Computed values

crystal & space group & functional & result \\
\hline
LiCrCl$_{4}$ & Imma & r2SCAN+U & field gradient Vzz (Li) 0.101 ×10²¹ V/m²; field gradient's asymmetry (Li) 0.12; quadrupole coupling size (Li) 0.097 MHz; highest NQR line (Li) 0.049 MHz; field gradient Vzz (Cr) -5.03 ×10²¹ V/m²; field gradient's asymmetry (Cr) 0.16 \\
Na3As-type K$_{3}$As & - & GGA-PBEsol & lowest optical phonon at the zone centre (negative if imaginary) 47.35 cm⁻¹ \\